DFT results

| Formula | Space group | Theory | Result |
|---|---|---|---|
| Y<sub>4</sub>CoTe | Pnma | DFT (r2SCAN) | 5p orbital population per Te atom (occupied states) 4.4; occupied Te 5p band centre relative to E<sub>F</sub> -4.29 eV |
| Sc5CoPt2In2 | P4/mbm | DFT (r2SCAN) | 3d orbital population per Sc atom (occupied states) 1.9; occupied Sc 3d band centre relative to E<sub>F</sub> -2.10 eV; 3d orbital population per Co atom (occupied states) 7.9; occupied Co 3d band centre relative to E<sub>F</sub> -1.95 eV; 5d orbital population per Pt atom (occupied states) 9.0; occupied Pt 5d band centre relative to E<sub>F</sub> -3.99 eV |
| Pb<sub>2</sub>MnI<sub>6</sub> | P-31m | r²SCAN+U+rVV10 | 6s orbital population per Pb atom (occupied states) 2.0; DOS-weighted average of E − E<sub>VBM</sub> over occupied Pb 6s states -6.91 eV; 6p orbital population per Pb atom (occupied states) 1.6; 3d orbital population per Mn atom (occupied states) 5.3; DOS-weighted average of E − E<sub>VBM</sub> over occupied Mn 3d states -3.91 eV; 5p orbital population per I atom (occupied states) 5.3 |
| TmRuGe | Pnma | DFT (r2SCAN) | 4p orbital population per Ge atom (occupied states) 2.8; occupied Ge 4p band centre relative to E<sub>F</sub> -3.25 eV |
| TiPd<sub>5</sub>Au<sub>4</sub> | C2/m | DFT (r2SCAN) | 3d orbital population per Ti atom (occupied states) 2.7; occupied Ti 3d band centre relative to E<sub>F</sub> -2.70 eV; 4d orbital population per Pd atom (occupied states) 9.4; occupied Pd 4d band centre relative to E<sub>F</sub> -2.60 eV; 5d orbital population per Au atom (occupied states) 9.7; occupied Au 5d band centre relative to E<sub>F</sub> -4.62 eV |
| SrLaPdAu | Amm2 | DFT (r2SCAN) | 5d orbital population per La atom (occupied states) 2.2; occupied La 5d band centre relative to E<sub>F</sub> -2.07 eV; 4f orbital population per La atom (occupied states) 0.2; occupied La 4f band centre relative to E<sub>F</sub> -2.19 eV; 4d orbital population per Pd atom (occupied states) 9.4; occupied Pd 4d band centre relative to E<sub>F</sub> -2.98 eV |
| BiAuOTe | P4/nmm | DFT (r2SCAN) | 2p orbital population per O atom (occupied states) 4.9; DOS-weighted average of E − E<sub>VBM</sub> over occupied O 2p states -4.58 eV; 5s orbital population per Te atom (occupied states) 1.9; DOS-weighted average of E − E<sub>VBM</sub> over occupied Te 5s states -11.47 eV; 5p orbital population per Te atom (occupied states) 4.5; DOS-weighted average of E − E<sub>VBM</sub> over occupied Te 5p states -2.91 eV |
| Sr<sub>3</sub>Pa<sub>2</sub>PuAs<sub>6</sub> | C2/m | r²SCAN+rVV10 | 6d orbital population per Pa atom (occupied states) 2.8; 5f orbital population per Pa atom (occupied states) 1.6; occupied Pa 5f band centre relative to E<sub>F</sub> -1.46 eV; 6d orbital population per Pu atom (occupied states) 2.2; 5f orbital population per Pu atom (occupied states) 5.3; occupied Pu 5f band centre relative to E<sub>F</sub> -1.20 eV |
| ZnInGaTe<sub>2</sub>S<sub>2</sub> | P1 | r²SCAN+rVV10 | 3p orbital population per S atom (occupied states) 4.8; DOS-weighted average of E − E<sub>VBM</sub> over occupied S 3p states -2.91 eV |
| C<sub>4</sub>H<sub>13</sub>NO<sub>6</sub>P<sub>2</sub>Zn | P-1 | r²SCAN+rVV10 | 2p orbital population per N atom (occupied states) 4.2; DOS-weighted average of E − E<sub>VBM</sub> over occupied N 2p states -7.03 eV; 1s orbital population per H atom (occupied states) 0.6; DOS-weighted average of E − E<sub>VBM</sub> over occupied H 1s states -5.15 eV; 3d orbital population per Zn atom (occupied states) 9.9; DOS-weighted average of E − E<sub>VBM</sub> over occupied Zn 3d states -3.82 eV |
| Cu6AmO8Cl | Fm-3m | r²SCAN+U | 3d orbital population per Cu atom (occupied states) 9.2; occupied Cu 3d band centre relative to E<sub>F</sub> -4.02 eV; 6d orbital population per Am atom (occupied states) 1.3; occupied Am 6d band centre relative to E<sub>F</sub> -4.78 eV; 5f orbital population per Am atom (occupied states) 5.9; occupied Am 5f band centre relative to E<sub>F</sub> -1.36 eV |
| BiTeI | P6<sub>3</sub>mc | r²SCAN+rVV10 | 6s orbital population per Bi atom (occupied states) 2.0; DOS-weighted average of E − E<sub>VBM</sub> over occupied Bi 6s states -10.49 eV; 6p orbital population per Bi atom (occupied states) 2.5; 5s orbital population per Te atom (occupied states) 1.9; DOS-weighted average of E − E<sub>VBM</sub> over occupied Te 5s states -10.38 eV; 5p orbital population per Te atom (occupied states) 4.3 |
| Rb<sub>2</sub>K<sub>2</sub>RhO<sub>4</sub> | C2/m | DFT (r2SCAN) | 4p orbital population per Rb atom (occupied states) 5.9; DOS-weighted average of E − E<sub>VBM</sub> over occupied Rb 4p states -10.76 eV; 3p orbital population per K atom (occupied states) 5.9; DOS-weighted average of E − E<sub>VBM</sub> over occupied K 3p states -13.16 eV; 4d orbital population per Rh atom (occupied states) 7.0; DOS-weighted average of E − E<sub>VBM</sub> over occupied Rh 4d states -3.30 eV |
| MnRuRhSn | F-43m | DFT (r2SCAN) | 5s orbital population per Sn atom (occupied states) 1.3; occupied Sn 5s band centre relative to E<sub>F</sub> -8.69 eV; 5p orbital population per Sn atom (occupied states) 2.8; occupied Sn 5p band centre relative to E<sub>F</sub> -4.26 eV |
| BaScAsH<sub>2</sub> | Cmcm | DFT (r2SCAN) | 5p orbital population per Ba atom (occupied states) 6.0; DOS-weighted average of E − E<sub>VBM</sub> over occupied Ba 5p states -13.39 eV; 3d orbital population per Sc atom (occupied states) 1.7; DOS-weighted average of E − E<sub>VBM</sub> over occupied Sc 3d states -2.52 eV; 4s orbital population per As atom (occupied states) 1.7; DOS-weighted average of E − E<sub>VBM</sub> over occupied As 4s states -10.26 eV |
| Cs<sub>2</sub>BeO<sub>2</sub> | C2/m | DFT (r2SCAN) | 5p orbital population per Cs atom (occupied states) 5.9; DOS-weighted average of E − E<sub>VBM</sub> over occupied Cs 5p states -8.01 eV; 2p orbital population per O atom (occupied states) 5.2; DOS-weighted average of E − E<sub>VBM</sub> over occupied O 2p states -1.36 eV |
| NbO<sub>2</sub> | C2 | DFT (r2SCAN) | 4d orbital population per Nb atom (occupied states) 2.9; occupied Nb 4d band centre relative to E<sub>F</sub> -5.43 eV; 2p orbital population per O atom (occupied states) 4.8; occupied O 2p band centre relative to E<sub>F</sub> -6.00 eV |
| Ta<sub>4</sub>BTe<sub>5</sub> | C2/m | DFT (r2SCAN) | 5d orbital population per Ta atom (occupied states) 4.0; occupied Ta 5d band centre relative to E<sub>F</sub> -2.96 eV; 2p orbital population per B atom (occupied states) 2.7; occupied B 2p band centre relative to E<sub>F</sub> -3.66 eV; 5s orbital population per Te atom (occupied states) 1.8; occupied Te 5s band centre relative to E<sub>F</sub> -11.65 eV |
| Hf<sub>3</sub>NiIr<sub>2</sub>GaAl<sub>2</sub> | Amm2 | DFT (r2SCAN) | 4s orbital population per Ga atom (occupied states) 1.1; occupied Ga 4s band centre relative to E<sub>F</sub> -7.05 eV; 4p orbital population per Ga atom (occupied states) 2.5; occupied Ga 4p band centre relative to E<sub>F</sub> -3.23 eV; 3p orbital population per Al atom (occupied states) 2.4; occupied Al 3p band centre relative to E<sub>F</sub> -3.25 eV |
| V<sub>2</sub>Ni<sub>9</sub>Sb | P4/mmm | DFT (r2SCAN) | 3d orbital population per V atom (occupied states) 3.9; occupied V 3d band centre relative to E<sub>F</sub> -2.91 eV; 3d orbital population per Ni atom (occupied states) 8.9; occupied Ni 3d band centre relative to E<sub>F</sub> -2.39 eV; 5s orbital population per Sb atom (occupied states) 1.6; occupied Sb 5s band centre relative to E<sub>F</sub> -11.09 eV |
| RbCdSbBr6 | P312 | r²SCAN+rVV10 | 5p orbital population per Sb atom (occupied states) 2.1; 4p orbital population per Br atom (occupied states) 5.5; DOS-weighted average of E − E<sub>VBM</sub> over occupied Br 4p states -1.82 eV |
| LaHfNi<sub>2</sub> | P4/mmm | DFT (r2SCAN) | 5d orbital population per La atom (occupied states) 2.5; occupied La 5d band centre relative to E<sub>F</sub> -1.85 eV; 4f orbital population per La atom (occupied states) 0.2; occupied La 4f band centre relative to E<sub>F</sub> -1.28 eV; 5d orbital population per Hf atom (occupied states) 3.1; occupied Hf 5d band centre relative to E<sub>F</sub> -2.60 eV |
| UOs2Si2 | I4/mmm | DFT (r2SCAN) | 6d orbital population per U atom (occupied states) 2.8; occupied U 6d band centre relative to E<sub>F</sub> -3.33 eV; 5f orbital population per U atom (occupied states) 2.9; occupied U 5f band centre relative to E<sub>F</sub> -0.93 eV; 5d orbital population per Os atom (occupied states) 7.1; occupied Os 5d band centre relative to E<sub>F</sub> -2.95 eV |
| CaLaMg<sub>4</sub> | Imm2 | DFT (r2SCAN) | 5d orbital population per La atom (occupied states) 3.0; occupied La 5d band centre relative to E<sub>F</sub> -1.11 eV; 4f orbital population per La atom (occupied states) 0.1; occupied La 4f band centre relative to E<sub>F</sub> -0.68 eV |
| BaSr<sub>2</sub>Cr<sub>2</sub>O<sub>8</sub> | C2 | r²SCAN+U | 5p orbital population per Ba atom (occupied states) 5.9; DOS-weighted average of E − E<sub>VBM</sub> over occupied Ba 5p states -12.05 eV; 3d orbital population per Cr atom (occupied states) 3.9; DOS-weighted average of E − E<sub>VBM</sub> over occupied Cr 3d states -5.08 eV; 2p orbital population per O atom (occupied states) 4.9; DOS-weighted average of E − E<sub>VBM</sub> over occupied O 2p states -4.10 eV |
| Ag2SnF6 | P42/mnm | DFT (r2SCAN) | 4d orbital population per Ag atom (occupied states) 10; DOS-weighted average of E − E<sub>VBM</sub> over occupied Ag 4d states -0.71 eV; 5s orbital population per Sn atom (occupied states) 0.5; DOS-weighted average of E − E<sub>VBM</sub> over occupied Sn 5s states -7.96 eV; 5p orbital population per Sn atom (occupied states) 0.7; DOS-weighted average of E − E<sub>VBM</sub> over occupied Sn 5p states -5.61 eV |
| Ca<sub>3</sub>Pt<sub>2</sub>Si<sub>4</sub> | C2/m | DFT (r2SCAN) | 5d orbital population per Pt atom (occupied states) 9.1; occupied Pt 5d band centre relative to E<sub>F</sub> -4.37 eV; 3p orbital population per Si atom (occupied states) 3.3; occupied Si 3p band centre relative to E<sub>F</sub> -3.39 eV |
| Ni2Si | P-62m | DFT (r2SCAN) | 3d orbital population per Ni atom (occupied states) 8.9; occupied Ni 3d band centre relative to E<sub>F</sub> -2.25 eV; 3p orbital population per Si atom (occupied states) 3.1; occupied Si 3p band centre relative to E<sub>F</sub> -4.98 eV |
| LaIrP | I4<sub>1</sub>md | DFT (r2SCAN) | 3p orbital population per P atom (occupied states) 3.6; occupied P 3p band centre relative to E<sub>F</sub> -4.00 eV |
| Nb<sub>2</sub>PdSn | P2<sub>1</sub>/m | DFT (r2SCAN) | 5p orbital population per Sn atom (occupied states) 2.7; occupied Sn 5p band centre relative to E<sub>F</sub> -3.56 eV |
| Ir<sub>5</sub>ZnAl<sub>4</sub> | P4/mmm | DFT (r2SCAN) | 5d orbital population per Ir atom (occupied states) 8.2; occupied Ir 5d band centre relative to E<sub>F</sub> -3.58 eV; 3d orbital population per Zn atom (occupied states) 10; occupied Zn 3d band centre relative to E<sub>F</sub> -7.26 eV; 3p orbital population per Al atom (occupied states) 2.2; occupied Al 3p band centre relative to E<sub>F</sub> -5.30 eV |
| C<sub>12</sub>H<sub>10</sub>CoN<sub>6</sub>O<sub>6</sub> | P2<sub>1</sub>/c | r²SCAN+rVV10 | 3d orbital population per Co atom (occupied states) 7.2; DOS-weighted average of E − E<sub>VBM</sub> over occupied Co 3d states -1.76 eV; 2p orbital population per C atom (occupied states) 2.3; DOS-weighted average of E − E<sub>VBM</sub> over occupied C 2p states -6.45 eV; 2p orbital population per O atom (occupied states) 4.8; DOS-weighted average of E − E<sub>VBM</sub> over occupied O 2p states -4.96 eV |